Calculated properties

When Ag₃Ga₃Te₂O₁₂ (space group Ia-3d) is calculated with DFT (r2SCAN), the net magnetic moment is 0.00 μB per atom. We ran DFT (r2SCAN) on Ba₂Pd₆AuSi (space group C2/m) and found that its electrons per atom (filled shells, Ba 5p) is 6.0, its band centre from the Fermi level (filled shells, Ba 5p) is -13.38 eV, its electrons per atom (filled shells, Pd 4d) is 9.5, its band centre from the Fermi level (filled shells, Pd 4d) is -2.64 eV, its electrons per atom (filled shells, Au 5d) is 9.7 and its band centre from the Fermi level (filled shells, Au 5d) is -4.31 eV. We ran HSE06 with spin–orbit coupling on electrons in Al2SbP (space group I-42d) and found that its highest power factor over relaxation time (300 K) is 8.3 ×10¹⁰ W/(m K² s), its highest power factor over relaxation time (600 K) is 24 ×10¹⁰ W/(m K² s) and its highest power factor over relaxation time (900 K) is 44 ×10¹⁰ W/(m K² s). We ran r2SCAN+rVV10 on Fm-3m Ag(111) on P63mc ZnO(11-20) and found that its shortest distance across is 2.35 Å and its interface dipole is -0.504 eV. We ran AM05 on KAuH₂ (space group Immm) and found that its hole mass (harmonic mean over directions) is 0.519 m_e. We ran DFT (r2SCAN) on SrPt₂Al (space group R-3m) and found that its width of hyperbolic range is 0.00 eV and its mean interband ε2 from 800 to 2500 nm is 38. We ran r2SCAN with HSE06 band edges on Ti-site Al in Ba₂Ti₄O₉F₂ (space group C2/m) (Wyckoff site 4i, x = 0.17, y = 0, z = 0.23) (remark: further charges may be stable) and found that its transition level above valence band (0/-1) is 1.13 eV and its transition level below conduction band (0/-1) is 2.98 eV. When La₂Fe₂Ge₂N (space group C2/m) is calculated with DFT (r2SCAN), the volume is 19.0 Å³ per atom. When CdBeZn₂S₄ (space group I-42m) is calculated with DFT-PBEsol, the mean electron effective mass is 0.20 electron masses. When BaIr2P2 (space group C2/c) is calculated with DFT (r2SCAN), the states at Fermi level with spin-orbit coupling is 0.26 per eV per atom. When MnAg2Zn4 (space group Cmmm) is calculated with DFT (r2SCAN), the unscreened plasma energy of free electrons is 7.04 eV, the least unscreened plasma energy over polarisations is 6.98 eV, the lowest plasmon is 10.96 eV, the plasmonic quality −ε1/ε2 at 633 nm is 0.47, the sunlight absorbed by an opaque piece is 27 % and the daylight through a 10 nm film is 20 %. When a (001)-oriented surface of Sr₃Al₄O₉ (space group P-1) (top layer Al, then 3 O) is calculated with DFT (r2SCAN), the outer atoms move out from slab middle (Al) is -0.25 Å. We ran DFT (r2SCAN) on manganese (Mn) (space group P4₁32) and found that its reflectance (450 nm) is 49 %, its reflectance (550 nm) is 52 %, its reflectance (633 nm) is 54 % and its reflectance (650 nm) is 54 %. We ran r2SCAN+rVV10 on Ti₄NbTe₈ (space group C2/m) and found that its elastic constant (C46) is -7.9 GPa. When orthorhombic Ca2Si (space group Pnma) (at 300 K) is calculated with DFT (r2SCAN), the cubic forces at classical thermal displacements percent of harmonic is 18, the four phonon percent of heat carrying phonons scattering is 7 and the tunnelling percent of conductivity is 12. We ran r2SCAN+rVV10 on a-Se₄₃Ge₃₇In₂₀ (remark: a learned potential made the glass; its conductivities tend to be high) and found that its Cahill-Pohl minimum thermal conductivity at 300 K is 0.40 W/(m K), its Cahill-Pohl minimum thermal conductivity at high temperature is 0.41 W/(m K), its longitudinal speed of sound is 3.13 km/s and its transverse speed of sound is 1.69 km/s.